{"compound": "K2C2O4·H2O", "space_group": "C2/c", "method": "DFT-r2SCAN", "G [GPa]": 11.4, "Young's modulus [GPa]": 29.9, "Poisson ratio": 0.31, "ρ [g/cm³]": 2.20, "modulus of hydrostatic compression [GPa]": 25.4, "universal elastic anisotropy index": 1.4}
{"compound": "NbNiZn", "space_group": "P63/mmc", "method": "DFT-r2SCAN", "G [GPa]": 82.9, "Young's modulus [GPa]": 216, "Poisson ratio": 0.30, "ρ [g/cm³]": 8.77, "modulus of hydrostatic compression [GPa]": 180, "universal elastic anisotropy index": 0.37}
{"compound": "Y4TiO4Se4", "space_group": "C2/m", "method": "DFT-r2SCAN", "G [GPa]": 43.5, "Young's modulus [GPa]": 111, "Poisson ratio": 0.27, "ρ [g/cm³]": 5.24, "modulus of hydrostatic compression [GPa]": 79.9, "universal elastic anisotropy index": 0.33}
{"compound": "Sc8Mg", "space_group": "Fmmm", "method": "DFT-r2SCAN", "G [GPa]": 26.1, "Young's modulus [GPa]": 67.4, "Poisson ratio": 0.29, "ρ [g/cm³]": 2.85, "modulus of hydrostatic compression [GPa]": 53.6, "universal elastic anisotropy index": 3.3}
{"compound": "La2Pt3Ga6", "space_group": "P-62m", "method": "DFT-r2SCAN", "G [GPa]": 26.8, "Young's modulus [GPa]": 74.0, "Poisson ratio": 0.38, "ρ [g/cm³]": 9.65, "modulus of hydrostatic compression [GPa]": 101, "universal elastic anisotropy index": 0.02}
{"compound": "YbAu2Si2", "space_group": "I4/mmm", "method": "DFT-r2SCAN", "G [GPa]": 41.2, "Young's modulus [GPa]": 110, "Poisson ratio": 0.34, "ρ [g/cm³]": 11.2, "modulus of hydrostatic compression [GPa]": 111, "universal elastic anisotropy index": 0.63}
{"compound": "KBaFe3CoAs4", "space_group": "Ccc2", "method": "DFT-r2SCAN", "G [GPa]": 31, "Young's modulus [GPa]": 78}
{"compound": "Ca2VO3", "space_group": "Immm", "method": "r2SCAN+U", "G [GPa]": 89.3, "Young's modulus [GPa]": 219, "Poisson ratio": 0.23, "ρ [g/cm³]": 4.01, "modulus of hydrostatic compression [GPa]": 134, "universal elastic anisotropy index": 0.21}
{"compound": "Ca2NbIr3", "space_group": "P63/mmc", "method": "DFT-r2SCAN", "G [GPa]": 58.3, "Young's modulus [GPa]": 156, "Poisson ratio": 0.34, "ρ [g/cm³]": 11.2, "modulus of hydrostatic compression [GPa]": 158, "universal elastic anisotropy index": 0.69}
{"compound": "SrLaAsTe", "space_group": "R3m", "method": "r2SCAN+rVV10", "G [GPa]": 32, "Young's modulus [GPa]": 78}
{"compound": "Ni4AuAl3", "space_group": "P4/mmm", "method": "DFT-r2SCAN", "G [GPa]": 63.0, "Young's modulus [GPa]": 169, "Poisson ratio": 0.34, "ρ [g/cm³]": 8.67, "modulus of hydrostatic compression [GPa]": 180, "universal elastic anisotropy index": 2.6}
{"compound": "BaMg2NiGa", "space_group": "P4/mmm", "method": "DFT-r2SCAN", "G [GPa]": 33.3, "Young's modulus [GPa]": 80.9, "Poisson ratio": 0.22, "ρ [g/cm³]": 4.43, "modulus of hydrostatic compression [GPa]": 47.1, "universal elastic anisotropy index": 1.2}
{"compound": "Hf6PdSn", "space_group": "Pm-3", "method": "DFT-r2SCAN", "G [GPa]": 51.8, "Young's modulus [GPa]": 135, "Poisson ratio": 0.31, "ρ [g/cm³]": 13, "modulus of hydrostatic compression [GPa]": 118, "universal elastic anisotropy index": 0.64}
{"compound": "Mn6GaGe", "space_group": "P-6m2", "method": "DFT-r2SCAN", "G [GPa]": 64}
{"compound": "Fr2HgF4", "space_group": "I4/mmm", "method": "DFT-r2SCAN", "G [GPa]": 10.5, "Young's modulus [GPa]": 28.5, "Poisson ratio": 0.35, "ρ [g/cm³]": 7.37, "modulus of hydrostatic compression [GPa]": 31.8, "universal elastic anisotropy index": 0.88}
{"compound": "Ti2Fe2C", "space_group": "Fd-3m", "method": "DFT-r2SCAN", "G [GPa]": 107, "Young's modulus [GPa]": 262}
{"compound": "C13H12AgN3S2", "space_group": "P-1", "method": "r2SCAN+rVV10", "G [GPa]": 4.7, "Young's modulus [GPa]": 12.5, "Poisson ratio": 0.35, "ρ [g/cm³]": 1.93, "modulus of hydrostatic compression [GPa]": 12.7, "universal elastic anisotropy index": 3.4}
{"compound": "La2Mg4IrAu", "space_group": "Amm2", "method": "DFT-r2SCAN", "G [GPa]": 22.9, "Young's modulus [GPa]": 61.0, "Poisson ratio": 0.33, "ρ [g/cm³]": 6.67, "modulus of hydrostatic compression [GPa]": 60.5, "universal elastic anisotropy index": 2.7}
{"compound": "Er6Cu16Al7", "space_group": "Fm-3m", "method": "DFT-r2SCAN", "G [GPa]": 62.1, "Young's modulus [GPa]": 156, "Poisson ratio": 0.26, "ρ [g/cm³]": 8.14, "modulus of hydrostatic compression [GPa]": 106, "universal elastic anisotropy index": 0.00}
{"compound": "VPd4Zn", "space_group": "P4/mmm", "method": "DFT-r2SCAN", "G [GPa]": 56.4, "Young's modulus [GPa]": 152, "Poisson ratio": 0.35, "ρ [g/cm³]": 10.4, "modulus of hydrostatic compression [GPa]": 167, "universal elastic anisotropy index": 1.8}
{"compound": "TiTa3O6", "space_group": "R-3", "method": "r2SCAN+U+rVV10", "G [GPa]": 83, "Young's modulus [GPa]": 216}
{"compound": "Tl6TeO12", "space_group": "R-3", "method": "DFT-r2SCAN", "G [GPa]": 43.1, "Young's modulus [GPa]": 117, "Poisson ratio": 0.36, "ρ [g/cm³]": 9.91, "modulus of hydrostatic compression [GPa]": 136, "universal elastic anisotropy index": 0.46}
{"compound": "Sc5Pt6In", "space_group": "Immm", "method": "DFT-r2SCAN", "G [GPa]": 39.0, "Young's modulus [GPa]": 107, "Poisson ratio": 0.38, "ρ [g/cm³]": 11.8, "modulus of hydrostatic compression [GPa]": 148, "universal elastic anisotropy index": 0.66}
{"compound": "Y3Mg3RhCuZn", "space_group": "P-6", "method": "DFT-r2SCAN", "G [GPa]": 24.9, "Young's modulus [GPa]": 66.2, "Poisson ratio": 0.33, "ρ [g/cm³]": 4.89, "modulus of hydrostatic compression [GPa]": 64.0, "universal elastic anisotropy index": 1.3}
{"compound": "YSc2Mg2", "space_group": "Cmcm", "method": "DFT-r2SCAN", "G [GPa]": 21.2, "Young's modulus [GPa]": 55.5, "Poisson ratio": 0.31, "ρ [g/cm³]": 2.97, "modulus of hydrostatic compression [GPa]": 48.0, "universal elastic anisotropy index": 5.9}
{"compound": "Zr4Ga2S", "space_group": "C2/m", "method": "DFT-r2SCAN", "G [GPa]": 57.4, "Young's modulus [GPa]": 149, "Poisson ratio": 0.30, "ρ [g/cm³]": 6.52, "modulus of hydrostatic compression [GPa]": 121, "universal elastic anisotropy index": 2.7}
{"compound": "Cu6GaSn", "space_group": "P-6m2", "method": "DFT-r2SCAN", "G [GPa]": 49.4, "Young's modulus [GPa]": 132, "Poisson ratio": 0.34, "ρ [g/cm³]": 9.01, "modulus of hydrostatic compression [GPa]": 135, "universal elastic anisotropy index": 0.11}
{"compound": "La2Rh2Zn", "space_group": "C2/c", "method": "r2SCAN+rVV10", "G [GPa]": 24, "Young's modulus [GPa]": 67}
{"compound": "Sc3Ni3Ga", "space_group": "Cmcm", "method": "DFT-r2SCAN", "G [GPa]": 35, "Young's modulus [GPa]": 96}
{"compound": "Sr3Mn2Cu2Sb4", "space_group": "P-3m1", "method": "r2SCAN+rVV10", "G [GPa]": 33.9, "Young's modulus [GPa]": 83.4, "Poisson ratio": 0.23, "ρ [g/cm³]": 5.61, "modulus of hydrostatic compression [GPa]": 50.8, "universal elastic anisotropy index": 0.17}
{"compound": "SrPd4Sb2", "space_group": "P42/mnm", "method": "DFT-r2SCAN", "G [GPa]": 34.6, "Young's modulus [GPa]": 93.6, "Poisson ratio": 0.35, "ρ [g/cm³]": 8.91, "modulus of hydrostatic compression [GPa]": 105, "universal elastic anisotropy index": 0.74}
{"compound": "Tm4Rh7Ge6", "space_group": "Im-3m", "method": "DFT-r2SCAN", "G [GPa]": 89.5, "Young's modulus [GPa]": 225, "Poisson ratio": 0.26, "ρ [g/cm³]": 10.7, "modulus of hydrostatic compression [GPa]": 154, "universal elastic anisotropy index": 0.06}